Calculated properties

We ran Meep, on r²SCAN with the gap of HSE06 on Ca<sub>2</sub>MnTaO<sub>6</sub> (No. 11) and found that its WGP ER (λ = 248 nm) is 5.1 dB and its transmission of the wire grid at 248 nm is 82 %.
We ran an index that was given by hand on MgNb<sub>2</sub>N<sub>3</sub> (No. 193) (gap: HSE06, wavelength: 248, period: 100, width: 30, height: 150) (remark: with an index that was given by hand) and found that its WGP ER (λ = 248 nm) is 57.4 dB, its transmission of the wire grid at 248 nm is 41 %, its film RI at 248 nm is 2.79 and its extinction coefficient k of the film at 248 nm is 1.64.
We ran Meep, on r²SCAN with the gap of HSE06 on Ga4OSe4 (Amm2) and found that its WGP ER (λ = 248 nm) is 44.9 dB and its transmission of the wire grid at 248 nm is 34 %.